First-principles data

At the r2SCAN level, the 121Sb Mössbauer effect in cubic HfRuSb (F4̄3m, No. 216) shows an isomer shift against InSb (Sb) of 2.60 mm/s and a quadrupole coupling (Sb) of 0.00 mm/s.

According to r2SCAN+rVV10, the 121Sb Mössbauer effect in monoclinic C₂H₅F₆N₂Sb (P2₁/c, No. 14) has an isomer shift against InSb (Sb) of 10.03 mm/s, a quadrupole coupling (Sb) of 0.39 mm/s, a field gradient Vzz (Sb) of -0.88 ×10²¹ V/m² and a field gradient's asymmetry (Sb) of 0.83.

According to r2SCAN, the 121Sb Mössbauer effect in monoclinic FeSbTe (P2₁/c, No. 14) has an isomer shift against InSb (Sb) of -0.62 mm/s, a quadrupole coupling (Sb) of -12.61 mm/s, a field gradient Vzz (Sb) of 28.8 ×10²¹ V/m² and a field gradient's asymmetry (Sb) of 0.59.

At the r2SCAN+rVV10 level, the 121Sb Mössbauer effect in orthorhombic BaBiSb (Cmcm, No. 63) shows an isomer shift against InSb (Sb) of -1.01 mm/s, a quadrupole coupling (Sb) of 19.56 mm/s, a field gradient Vzz (Sb) of -44.6 ×10²¹ V/m² and a field gradient's asymmetry (Sb) of 0.22.